First-principles data

compound & symmetry & system & functional & remark & result \\
\hline
Ti$_2$PdN & R$\bar{3}$m & - & r2SCAN meta-GGA & - & basal-plane resistivity due to electron-phonon scattering at 300 K 17.93 μΩ-cm; ρ$_c$ (phonon-limited, 300 K) 54.84 μΩ-cm; λ$_{ep}$ 0.332; mean free path l$_e$ of conduction electrons at 300 K 6.248 nm \\
PdCd2 & I4/mcm & - & DFT (PBEsol) & - & basal-plane resistivity due to electron-phonon scattering at 300 K 8.749 μΩ-cm; ρ$_c$ (phonon-limited, 300 K) 20.98 μΩ-cm; λ$_{ep}$ 0.303; mean free path l$_e$ of conduction electrons at 300 K 14.65 nm \\
Ti$_3$VC$_2$Ge$_2$ & P3m1 & - & r2SCAN meta-GGA & - & basal-plane resistivity due to electron-phonon scattering at 300 K 32.56 μΩ-cm; ρ$_c$ (phonon-limited, 300 K) 58.34 μΩ-cm; mean free path l$_e$ of conduction electrons at 300 K 4.018 nm \\
Ti$_3$C$_2$ & R$\bar{3}$c & at the lattice parameters of Mo$_3$C$_2$ & r2SCAN meta-GGA & - & basal-plane resistivity due to electron-phonon scattering at 300 K 45.42 μΩ-cm; ρ$_c$ (phonon-limited, 300 K) 84.75 μΩ-cm; λ$_{ep}$ 0.475; mean free path l$_e$ of conduction electrons at 300 K 3.154 nm \\
ZrTaSi & P-62m & on the lattice of ZrMoSi & r2SCAN meta-GGA & doubtful & basal-plane resistivity due to electron-phonon scattering at 300 K 580.6 μΩ-cm; ρ$_c$ (phonon-limited, 300 K) 284.6 μΩ-cm; λ$_{ep}$ 3.140; mean free path l$_e$ of conduction electrons at 300 K 0.748 nm \\
Y$_2$CoPdC & P4/mmm & - & r2SCAN meta-GGA & - & basal-plane resistivity due to electron-phonon scattering at 300 K 20.12 μΩ-cm; ρ$_c$ (phonon-limited, 300 K) 7.072 μΩ-cm; λ$_{ep}$ 0.266; mean free path l$_e$ of conduction electrons at 300 K 12.27 nm \\
Nb2Pt & I4/mcm & on the lattice of Nb2Co & r2SCAN meta-GGA & - & basal-plane resistivity due to electron-phonon scattering at 300 K 55.17 μΩ-cm; ρ$_c$ (phonon-limited, 300 K) 51.05 μΩ-cm; λ$_{ep}$ 0.789; mean free path l$_e$ of conduction electrons at 300 K 2.099 nm \\
MgCu$_2$Al$_3$ & P4/mmm & - & r2SCAN meta-GGA & - & basal-plane resistivity due to electron-phonon scattering at 300 K 6.092 μΩ-cm; ρ$_c$ (phonon-limited, 300 K) 8.990 μΩ-cm; λ$_{ep}$ 0.329; mean free path l$_e$ of conduction electrons at 300 K 15.17 nm \\